PET-MAD-S 1.6 (machine-learned potential) run on K6SbBi [P-6m2] finished: cell volume = 353.3 Å³, number of atoms in the cell = 8
BEEF-vdW run on Ni4Ta [R-3m] finished: cell volume (hexagonal axes) = 193.3 Å³, number of atoms in the cell = 15
r²SCAN run on NbTaCr2C4 [P2/m] finished: cell volume = 81.53 Å³, number of formula units Z = 1
MACE-MPA-0 (machine-learned potential) run on CdZnIrSr [Cm] finished: cell volume (Z = 2) = 199.0 Å³
GGA-PBE run on SnCdSi2O7 [C2] finished: cell volume (22 atoms) = 272.5 Å³, volume per atom = 12.39 Å³
r2SCAN+U run on Ba2CaCuCr2F14 [C2/c] finished: cell volume = 1082 Å³, number of formula units Z = 4
GGA-PBEsol run on MgPb2Si2O7 [P-42_1m] finished: cell volume = 340.7 Å³, number of formula units Z = 2
PET-OMat-S (machine-learned potential) run on Ca3Ag [Pm-3m] finished: cell volume (Z = 1) = 130.8 Å³
GGA-PBEsol run on InLuSe2 [R-3m] finished: cell volume (hexagonal axes) = 314.9 Å³, number of formula units Z = 3
DFT-LDA run on PbHgS2 [P3m1] finished: cell volume (4 atoms) = 114.1 Å³
GGA-PBEsol run on Ga6CuRu [P-6m2] finished: cell volume = 125.1 Å³, number of atoms in the cell = 8
r²SCAN run on pyrargyrite (silver thioantimonite) [R3c] finished: cell volume (hexagonal axes) = 957.3 Å³, number of formula units Z = 6